First-principles data

Calculations on BaIn3Ge2 in C2/m with r2SCAN yield an electrons per atom (filled shells, Ba 5p) of 5.9, a band centre from the Fermi level (filled shells, Ba 5p) of -14.08 eV, an electrons per atom (filled shells, In 5s) of 1.3, a band centre from the Fermi level (filled shells, In 5s) of -5.04 eV, an electrons per atom (filled shells, In 5p) of 1.8 and a band centre from the Fermi level (filled shells, In 5p) of -3.61 eV.
Calculations on Mg5PdSi in P4/mmm with r2SCAN yield a width of the hyperbolic range of photon energy of 0.00 eV, a chroma C* of 8, a lightness L* of 76, a redness a* of 3, a yellowness b* of -7 and a least plasma energy over polarisations of 4.12 eV.
With r2SCAN+U, we obtain for Gd2 O7 W2 in #88 a rms displacement at 298 K (Gd, c) of 0.078 Å, a rms displacement at 298 K (Gd, perpendicular to c) of 0.077 Å, a rms displacement at 298 K (W, c) of 0.052 Å, a rms displacement at 298 K (W, perpendicular to c) of 0.053 Å, a rms displacement at 298 K (O, c) of 0.077 Å and a rms displacement at 298 K (O, perpendicular to c) of 0.078 Å.
Calculations on Li1 Na4 O6 Re1 in #12 with r2SCAN yield a field gradient Vzz (Li) of 0.28 ×10²¹ V/m², a field gradient's asymmetry (Li) of 0.12, a quadrupole coupling size (Li) of 0.273 MHz, a highest NQR line (Li) of 0.137 MHz, a field gradient Vzz (Re) of -15.3 ×10²¹ V/m² and a field gradient's asymmetry (Re) of 0.56.
Calculations on N1 Pt1 Ta1 V2 in #123 with r2SCAN yield an elastic constant (C11) of 442 GPa, an elastic constant (C12) of 149 GPa, an elastic constant (C13) of 121 GPa, an elastic constant (C33) of 512 GPa, an elastic constant (C44) of 119 GPa and an elastic constant (C66) of 132 GPa.
Calculations on As1 Rh1 in #194 with MACE-MPA-0 (machine-learned potential) yield a lowest optical phonon at the zone centre (negative if imaginary) of 68.47 cm⁻¹.
With r2SCAN, we obtain for Mg1 S3 Zn2 in #44 a volume of 20.6 Å³ per atom.
Calculations on Ca on the Sn site (Ca_{Sn}) in orthorhombic CaSnO3 with r2SCAN with HSE06 band edges (remark: further charges may be stable) yield a zero phonon line (electron capture at charge -1) of 2.46 eV, a relaxation energy (electron capture at charge -1) of 1.18 eV, a mean phonon energy (electron capture at charge -1) of 54 meV, a lower bound on the Huang Rhys factor (electron capture at charge -1) of 21.8, a classical barrier to nonradiative capture (electron capture at charge -1) of 0.35 eV and an emission peak if radiative (electron capture at charge -1) of 1.28 eV.
With LAK, we obtain for As4 Ta1 Y4 Zr3 in #12 (remark: doubtful: it includes the strain energy of another functional's geometry) an energy of mixing from YZrAs and YTaAs in the I4/mmm structure of 12.25 meV/atom.
With PBEsol, we obtain for Co7Au in Fm-3m a bulk modulus of 228 GPa.
With HSE06, we obtain for W2IrNi in Pmm2 (-3% uniaxial strain along [100]) (remark: without LO-TO splitting) a top optical phonon of 230 cm⁻¹.
Calculations on Fe7 Ni2 in #164 with r2SCAN yield an interband ε2 (0.5 eV) of 31, an interband ε2 (0.75 eV) of 30, an interband ε2 (1 eV) of 31, an interband ε2 (1.25 eV) of 30, an interband ε2 (1.5 eV) of 25 and an interband ε2 (2 eV) of 18.